[DFT-r2SCAN] LaTe2 in Pmmn, on the lattice of LaSe2: mean distance to the closest neighbouring atom = 3.082 Å, avg. 1NN shell distance (Te site) = 3.087 Å
[DFT-r2SCAN] tetragonal GaNi2Pd in P4/mmm, cell parameters taken from PdNi2Al: mean distance to the closest neighbouring atom = 2.561 Å, mean bond length between the Ga site and its 12 nearest neighbours = 2.585 Å
[r2SCAN+D3(BJ)] TiZr2Se3Te2S in Cm, on the lattice of HfZr2Se3Te2S: mean distance to the closest neighbouring atom = 2.642 Å, mean bond length between the Ti site and its 6 nearest neighbours = 2.672 Å
[DFT-HSE06] GaAlAsSb in Pmc21, +1% biaxial strain in the (100) plane, other dimensions held: mean distance to the closest neighbouring atom = 2.533 Å, shortest Sb–X distance (X in the first shell) = 2.648 Å, longest Sb–X distance (X = first-shell neighbor) = 2.674 Å